Crystal & Symmetry & System & Method & Remark & Result \\
\hline
V3Fe4Al & Pmmm & - & r2SCAN meta-GGA & - & ⟨ε2^inter⟩ (800–2500 nm) 41 \\
L21 AlTaFe2 & - & - & r2SCAN meta-GGA & - & average partial charge on iron by Bader partitioning -1.43 e; average partial charge on tantalum by Bader partitioning 0.99 e; average partial charge on aluminum by Bader partitioning 1.87 e \\
thallium indium neptunium bromide TlIn2NpBr6 & R3 & - & r2SCAN+U & - & ΔHf -1.26 eV atom⁻¹ \\
wurtzstannite HgCu2GeS4 & - & free carriers (electrons) & r2SCAN + spin-orbit coupling & The undoped crystal's own electrons and holes change the coefficient by 10 μV/K or more up to 10¹⁸ per cm³ at 600 K and up to 10¹⁹ at 900 K, and the second set's often at heavier doping and lower temperature too. Those values hang on the gap, and on giving electrons and holes the same relaxation time. r2SCAN usually makes a gap too narrow. HSE06 gives these bands a gap of 1.18 eV & max. power factor/τ (T = 300 K) 1.2 ×10¹⁰ W/(m K² s); max. power factor/τ (T = 600 K) 3.3 ×10¹⁰ W/(m K² s); max. power factor/τ (T = 900 K) 7.1 ×10¹⁰ W/(m K² s) \\
Na3Tm2SbTe6 & C2/m & - & r2SCAN+rVV10 & 4f levels left out & energy above the convex hull 3 meV/atom; crystallographic density Dx 5.85 g/cm3; energy of formation including the spin-orbit interaction -1.189 eV atom⁻¹ \\
zirconium gold carbide Zr4AuC2 & Cmcm & - & r2SCAN meta-GGA & - & stiffness coefficient c11 304 GPa; stiffness coefficient c12 127 GPa; stiffness coefficient c13 99.3 GPa; stiffness coefficient c22 271 GPa; stiffness coefficient c23 110 GPa; stiffness coefficient c33 278 GPa \\
lithium oxalate & P21/c & free carriers (electrons) & HSE06 + spin-orbit coupling & - & Seebeck coefficient S at room temperature and doping concentration 1e+18 cm⁻³ -709 uV/K; Seebeck coefficient S at room temperature and doping concentration 1e+19 cm⁻³ -511 uV/K; Seebeck coefficient S at room temperature and doping concentration 1e+20 cm⁻³ -312 uV/K; Seebeck coefficient S at room temperature and doping concentration 1e+21 cm⁻³ -119 uV/K \\
intermetallic Ta5MoMn4 & P4/mmm & - & r2SCAN meta-GGA & - & Fermi-level density of states g(EF) in the presence of SOC 0.51 per eV per atom \\
potassium copper telluride KCuTe & P63/mmc & (11-20) face, 11.0 Å thick film & mBEEF & - & surface electron affinity 2.59 eV \\
lithium manganese titanium oxide Li2MnTiO4 & I-4m2 & - & r2SCAN+U & - & shortest Ti–O bond length 1.93 Å; shortest Li–O bond length 2.02 Å; shortest Mn–O bond length 2.07 Å \\
LiYPaS4 & Imma & - & r2SCAN+rVV10 & - & m(Pa) 0.90 Bohr magnetons \\
cesium scandium selenide CsScSe2 & Immm & P = 8 GPa & r2SCAN meta-GGA & - & volume per atom 28.7 Å3/atom \\
intermetallic BaAu3In & Cmcm & - & r2SCAN meta-GGA & - & ⟨ε2^inter⟩ (800–2500 nm) 44 \\
Ac2O2Se & P-3m1 & temperature: 300 K & r2SCAN meta-GGA & - & a-axis lattice thermal conductivity 11 W m⁻¹ K⁻¹; κph ∥ b 11 W m⁻¹ K⁻¹; κL along c 7.4 W m⁻¹ K⁻¹ \\
CaZr4N5 & Immm & - & r2SCAN meta-GGA & - & average atomic basin volume of calcium from Bader analysis 10.5 Å³; average atomic basin volume of zirconium from Bader analysis 11.6 Å³; average atomic basin volume of nitrogen from Bader analysis 13.4 Å³ \\
rock-salt tin arsenide & - & - & phonons alone in r2SCAN, at 300 K & - & electronic mean free path ℓ at room temperature calculated with r²SCAN 10.4 nm \\
titanium cobalt germanide TiCoGe & P-62m & - & rVV10 & doubtful: the average over energy may be far from the value at the Fermi level itself, and can even change the other way & average DOS within approximately ±0.2 eV of the Fermi level 0.837 states/eV per atom \\
ordered Mg0.25Hg0.25Zn0.5Te0.5Se0.5 & C2 & - & r2SCAN+D4 & - & ⟨ε∞⟩ 7.255; n_avg (long-wavelength limit, mean over directions) 2.693 \\
NiCaOS & Cmc21 & - & GGA-PBEsol & - & volume per atom 15.3 Å3/atom \\
Rb2CuTaSe4 & Fddd & at 300 K & r2SCAN+rVV10 & - & median velocity of phonons carrying heat along the best-conducting direction 1.3 km s⁻¹; κ-weighted median phonon lifetime for transport along the most conductive direction 4.6 ps \\
potassium chromium hafnium sulfide K2CrHf2S6 & C2/m & - & r2SCAN meta-GGA & - & absolute local spin moment on Cr including SOC 3.36 Bohr magnetons \\
cesium rhodium telluride CsRh5Te8 & C2/m & - & r2SCAN+rVV10 & - & ΔHf -0.54 eV atom⁻¹ \\
MoPtCo & Cmmm & - & r2SCAN meta-GGA & - & volume per atom 13.6 Å3/atom \\
Pt3Si & Pnma & neutral Pt vacancy, site 8d at 0.18 0.05 0.69, Pt-rich & r2SCAN meta-GGA & - & ΔEf 0.84 eV \\
intermetallic Sr3In3Sn & C2/m & - & r2SCAN meta-GGA & - & ΔHf -0.58 eV atom⁻¹ \\
intermetallic Ag2Al5 & R-3m & - & r2SCAN meta-GGA & - & spectral width of the hyperbolic regime 0.00 eV; ⟨ε2^inter⟩ (800–2500 nm) 82 \\
platinum tin molybdenum telluride PtSnMoTe6 & P3m1 & - & MS-PBEl & - & calculated bandgap 0.00 eV \\
cubic RbCdF3 & Pm-3m & (100) surface, ending in half a plane of RbF over CdF2, from the bulk band edges & HSE06 hybrid DFT & - & surface electron affinity 2.02 eV \\
BeCu2SiTe4 & I-42m & temperature: 600 K & r2SCAN+rVV10 & - & a-axis lattice thermal conductivity 6.8 W m⁻¹ K⁻¹; κph ∥ b 6.8 W m⁻¹ K⁻¹; κL along c 5.3 W m⁻¹ K⁻¹ \\
zinc peroxide & Pa-3 & hydrogen interstitial defect (H(i)) & r2SCAN with HSE06 band edges & - & (−1/0) defect level above the top of the valence band 1.13 eV; (−1/0) defect level below the bottom of the conduction band 3.34 eV \\
Cd2GeSe4 & I-42m & under biaxial strain of +2.4% in the (001) plane, other dimensions fixed & mTASK & - & calculated bandgap 2.72 eV \\
RbCuCrTe2 & I-4m2 & - & DFT-LDA & doubtful: it includes the strain energy of another functional's geometry & ΔHf -0.22 eV atom⁻¹ \\